Calculated properties

According to DFT-PBE, SrHg (Pm$\bar{3}$m) has a density ρ of 7.39 g/cm3, an E$_{hull}$ (compound itself excluded from the hull) of -71 meV per atom, an atomisation energy per atom of 1.44 eV per atom and a total DOS at the Fermi energy of 0.67 per eV per atom.